Calculated properties

BaAs2Te2Se6 (space group P-1, #2) was studied in r2SCAN+rVV10, where its elastic tensor component C24 equals 3.4 GPa, its elastic tensor component C25 equals 2.8 GPa, its elastic tensor component C26 equals 2.5 GPa, its elastic tensor component C34 equals 2.4 GPa, its elastic tensor component C35 equals 4.0 GPa and its elastic tensor component C36 equals -4.5 GPa.

Within r2SCAN+U, PbCo2(HPO3)3 (space group Cm) is found to have an elastic tensor component C44 of 17.1 GPa, an elastic tensor component C55 of 18.8 GPa, an elastic tensor component C66 of 56.7 GPa, an elastic tensor component C15 of 6.9 GPa, an elastic tensor component C25 of -3.5 GPa and an elastic tensor component C35 of 0.9 GPa.

Within r2SCAN+rVV10, Sr2As (space group I4/mmm, #139) is found to have an elastic tensor component C11 of 65.2 GPa, an elastic tensor component C12 of 10.7 GPa, an elastic tensor component C13 of 17.8 GPa, an elastic tensor component C33 of 100 GPa, an elastic tensor component C44 of 21.1 GPa and an elastic tensor component C66 of 27.9 GPa.

BaPb2BrF5 (space group P4/nmm, #129) was studied in r²SCAN, where its elastic tensor component C11 equals 67.8 GPa, its elastic tensor component C12 equals 37.8 GPa, its elastic tensor component C13 equals 29.7 GPa, its elastic tensor component C33 equals 52.3 GPa, its elastic tensor component C44 equals 11.5 GPa and its elastic tensor component C66 equals 34.8 GPa.

Within r²SCAN, SrCu2GaSi (space group Imm2, #44) is found to have an elastic tensor component C44 of 42.6 GPa, an elastic tensor component C55 of 52.5 GPa and an elastic tensor component C66 of 29.8 GPa.

Au2SCl2 (space group P-1, #2) was studied in r2SCAN+rVV10, where its elastic tensor component C45 equals -2.8 GPa, its elastic tensor component C46 equals 0.4 GPa and its elastic tensor component C56 equals -4.5 GPa.

Within r²SCAN, MnFeNi6 (space group P4/mmm, #123) is found to have an elastic tensor component C11 of 285 GPa, an elastic tensor component C12 of 160 GPa, an elastic tensor component C13 of 159 GPa, an elastic tensor component C33 of 285 GPa, an elastic tensor component C44 of 150 GPa and an elastic tensor component C66 of 150 GPa.

Sc3MgO (space group Pm-3m) was studied in r²SCAN, where its elastic tensor component C11 equals 161 GPa, its elastic tensor component C12 equals 54.9 GPa and its elastic tensor component C44 equals 79.7 GPa.